Computed values

Within r²SCAN, Sc2Zr2MoTc7 (R3m) is found to have a magnetic moment per formula unit of 0.00 μB.
Within r2SCAN+rVV10, La5Au2Bi3Sb2 (P-3m1) is found to have a magnetic moment of 0.00 μB per formula unit.
Within r²SCAN, phoenicochroite (Pb2CrO5) is found to have a total spin moment of 0.00 μB/formula unit.
Na8Tl7Ni8CoF48 (P312) was studied in HSE06, where its total magnetic moment equals 20.00 μB per formula unit.